Calculations on NaZnBi (P4/nmm) with r²SCAN with spin-orbit coupling yield an E_inv (r2SCAN, negative for inverted bands) of 0.00 eV.